Calculated properties

Crystal, Space group, Case, Method, Result
tetragonal LiNaGa2S4 (lithium sodium gallium sulfide), "I-4, #82", -, PBE0, "elastic modulus C44 29.24 GPa; ω_max(Γ) of the simulation cell 367.0 cm⁻¹; Hill-averaged Poisson ratio 0.321; speed of sound (longitudinal, polycrystalline) 4.885 km/s; polycrystalline shear wave velocity 2.508 km/s; θD from elastic constants 299.6 K"
cubic Li6PO5Br, "F-43m, #216", (001) in-plane biaxial strain of +1%, GGA-PBEsol, energy relative to the unstrained structure 0.529 meV/atom; avg. in-plane stress (+ = tension) 1.097 GPa
tetragonal Rh-Cu compound RhCu, "P4mm, #99", -, r2SCAN+SOC, mean atomic volume 12.7 Å³ per atom
monoclinic BaNi2F8 (barium nickel fluoride), "C2, #5", -, r2SCAN+U, Ba-site Vzz 6.84 ×10²¹ V/m²; asymmetry parameter η of the Ba EFG tensor 0.15; magnitude of e²qQ/h at the Ba site 39.1 MHz; frequency of the uppermost Ba NQR line 19.6 MHz; Ni-site Vzz -6.33 ×10²¹ V/m²; asymmetry parameter η of the Ni EFG tensor 0.28
Pnma GeSe(001) on C2221 Y3TaO7(100), -, -, r2SCAN+rVV10 with HSE06 band edges, valence band discontinuity ΔEv (positive if higher in GeSe) 3.49 eV; conduction band discontinuity ΔEc (positive if higher in GeSe) -0.245 eV
monoclinic Th6PSe3S2, "C2/m, #12", -, r2SCAN+rVV10, E_form -1.88 eV per atom
tetragonal Ni-Zn-Al compound Ni2ZnAl, "P4/mmm, #123", -, r²SCAN, C11 193 GPa; C12 164 GPa; C13 163 GPa; C33 187 GPa; C44 128 GPa; C66 126 GPa
tetragonal Ta-Pd compound Ta5Pd2, "I4/mmm, #139", (001) in-plane biaxial strain of +2.4%, EAM (force field), energy relative to the unstrained structure 10.00 meV/atom; avg. in-plane stress (+ = tension) 3.896 GPa
Na2VS2F, C2/m, at 4 GPa, r²SCAN, theoretical energy band gap 0.00 eV
tetragonal TaFeGe (tantalum iron germanide), "P4/nmm, #129", -, r²SCAN, largest magnetic moment from the spin density integrated over an atomic sphere 2.73 μB
Y3Au4Si2, C2/m, -, r²SCAN, color coordinate L* 78; redness (a*) 1; colour coordinate b* 13; CIELAB chroma C* 13
ferroelectric orthorhombic ZrO2(100)/BaS3(001) junction, -, -, r2SCAN+rVV10, work of separation 0.540 J m-2; shortest distance across the interface 2.75 angstrom; interface dipole barrier 0.0558 eV